First-principles data

Task: estimate the HSEsol result for antimony oxysulfide (Sb2OS2) in Cmc2_1.
Answer: theoretical minimum direct energy gap 1.087 eV

Q: What does r2SCAN give for Li2La2Ge3 in Cmcm?
A: The bare Drude plasma energy is 1.71 eV, the lowest principal unscreened plasma frequency is 1.16 eV, the lowest bulk plasmon energy is 13.48 eV, the solar energy absorption of an opaque layer is 54 %, the fraction of daylight transmitted by a 10-nm-thick film is 25 % and the spectral width of the hyperbolic regime is 0.00 eV.

Q: What does LDA give for As_N (next to 2 Al and 2 Ga) in InGaAl2N4 in Amm2 (sublattice concentration 1/32) (remark: doubtful: it includes the strain energy of another functional's geometry)?
A: The ΔE_sub is 3.03 eV.

Q: What does HSE06 give for Li2InAlSeS3 in P1 (biaxially strained by -1.6% in the (001) plane)?
A: The lowest ω_opt(Γ) (< 0 if imaginary) is 89.53 cm^-1.